First-principles data

1. monoclinic Pt₂IrTeSe₅ (P2/m): DFT-r2SCAN cell volume (18 atoms) 418.1 Å³